Simulation summary

According to r²SCAN, Ba2In4Ga3Ge (space group P-4m2) has a 400–700 nm absorption cross section per volume of a sphere in water in the small-particle limit of 13 μm²/μm³ and a 700–1350 nm absorption cross section per volume of a sphere in water in the small-particle limit of 4.4 μm²/μm³.
At the r²SCAN level, Ag4Ti2SeSTe4 (space group Cm) shows a theoretical density of 5.559 g/cm3, a nearest-neighbor distance averaged over all atoms of 2.528 Å, a cell parameter a of 7.292 Å, a unit-cell parameter b of 13.03 Å, a lattice parameter c of 7.220 Å and a conventional-cell β of 90.02 degrees.
At the r²SCAN level, NdB3O6 (space group C2/c) shows a cv at 298 K of 0.518 J/g·K.
At the r2SCAN+rVV10 level, Si(111) covered by Al5C3N(0001), fit 2 shows a smallest cross-interface atomic separation of 2.03 Å.
At the HSE06 level, PbAlO(AsO4) (space group C2/c) shows a theoretical minimum direct band gap of 4.75 eV, a theoretical Eg (with SOC) of 4.34 eV and a theoretical lowest direct energy gap with spin–orbit effects of 4.53 eV.
At the HSE06 level, CaZnSi2N4 (space group I-4) shows an ion-clamped dielectric constant of 4.71, a refr. index of 2.17, an optical anisotropy Δn of 0.045, a sub-gap reflectivity R of 0.136 and a clamped-ion polarisability of 11.9 Å³ per formula unit.
At the r²SCAN level, MgNi6Si6 (space group P6/mmm) shows an average atomic basin volume of magnesium from Bader analysis of 5.3 Å^3, an average atomic basin volume of nickel from Bader analysis of 11.5 Å^3 and an average atomic basin volume of silicon from Bader analysis of 13.5 Å^3.
According to r2SCAN+rVV10, Cs6H3ClF2 (space group C2/m) has a F 2p electron count per atom (filled states) of 5.8 and a centre of gravity of the occupied F 2p states with respect to the top of the valence band of -2.99 eV.
At the HSE06 level, Sr4PbCeO8 (space group P2/m) shows a theoretical minimum direct band gap of 3.27 eV, a theoretical Eg (with SOC) of 3.06 eV and a theoretical lowest direct energy gap with spin–orbit effects of 3.27 eV.
According to r²SCAN, CdZn3Se4 (space group P-43m) (at 300 kelvin) has a size of cubic forces relative to harmonic forces in per cent for classical thermal motion of 21, a 4ph percentage of the scattering rate of heat-carrying modes of 15 and a percentage of lattice thermal conductivity from wave-like tunnelling of 2.
According to HSE06, electrons in Er3AlC (space group Pm-3m) has a thermoelectric power at 600 K and a carrier density of 1e+18 cm⁻³ of -31 uV/K, a thermoelectric power at 600 K and a carrier density of 1e+19 cm⁻³ of -32 uV/K, a thermoelectric power at 600 K and a carrier density of 1e+20 cm⁻³ of -41 uV/K and a thermoelectric power at 600 K and a carrier density of 1e+21 cm⁻³ of -44 uV/K.
According to r²SCAN, PdGaSn (space group F-43m) has an unscreened intraband plasma energy of 7.49 eV, an energy of the lowest plasmon mode of 13.95 eV, an αs (opaque sample) of 30 %, a T_vis of a 10 nm film of 15 % and an average interband contribution to Im(ε) in the 800–2500 nm range of 16.